- SrMnCl6 in No. 15: r²SCAN+U+rVV10 average volume of strontium atoms by Bader partitioning 18.3 Å³, average volume of manganese atoms by Bader partitioning 8.3 Å³, average volume of chlorine atoms by Bader partitioning 28.0 Å³
- Rb3SeF in Pm-3m: DFT (LDA) calculated direct band gap 2.031 eV
- Ca4Mn2O7 in Cmce: r²SCAN+U constant-volume specific heat (Cv, 298 K) 0.680 J/(g K)
- A-type yttrium oxide in No. 164, substitutional lanthanum impurity at the yttrium site (La_Y): hybrid DFT (HSE06) (2+/+) thermodynamic transition level above the valence band edge 0.27 eV, (2+/+) thermodynamic transition level below the conduction band edge 5.47 eV, (+/0) thermodynamic transition level above the valence band edge 0.31 eV, (+/0) thermodynamic transition level below the conduction band edge 5.43 eV, (0/-) thermodynamic transition level above the valence band edge 5.51 eV, (0/-) thermodynamic transition level below the conduction band edge 0.24 eV
- La4ScSb5 in No. 139: r²SCAN+rVV10 5d orbital population per La atom (occupied states) 2.0, 4f orbital population per La atom (occupied states) 0.2, DOS-weighted average of E − E_F over occupied La 4f states -1.25 eV, 3d orbital population per Sc atom (occupied states) 1.6, DOS-weighted average of E − E_F over occupied Sc 3d states -1.55 eV, 5s orbital population per Sb atom (occupied states) 1.5
- Bi2MgMnS4Br2 in No. 12: DFT (r2SCAN) spacing between the uppermost valence band and the next one of like spin 0.21 eV
- Sr2PN3 in No. 64: DFT (r2SCAN) NN P–N separation 1.62 Å, NN Sr–N separation 2.59 Å
- orthorhombic BaH2(100) covered by tetragonal Cu2CdSnS4(001): r²SCAN+rVV10 ideal work of separation 0.905 J/m², shortest interatomic distance across the interface 1.60 Å, potential step due to the interface dipole 1.02 eV
- monoclinic La2Si2O7(011) covered by monoclinic Pt3Si(10-1): r²SCAN+rVV10 with HSE06 band edges (remark: this method failed a lab check: a barrier's change between two metals on one substrate) n-SBH 4.28 eV, p-SBH 2.66 eV
- La2ReO5 in No. 87, T = 300 K: DFT (r2SCAN) median phonon mean free path for heat conduction 75 nm, median group speed of heat-conducting phonon modes 2.7 km s⁻¹, median lifetime of heat-carrying phonons 23 ps
- TiCu4Zn5 in No. 123: DFT (r2SCAN) bulk modulus 130 GPa
- RhIr2B2 in No. 11: DFT (r2SCAN) ε_2 at 0.5 eV excluding the intraband (Drude) term 63, ε_2 at 0.75 eV excluding the intraband (Drude) term 53, ε_2 at 1 eV excluding the intraband (Drude) term 37, ε_2 at 1.25 eV excluding the intraband (Drude) term 27, ε_2 at 1.5 eV excluding the intraband (Drude) term 24, ε_2 at 2 eV excluding the intraband (Drude) term 19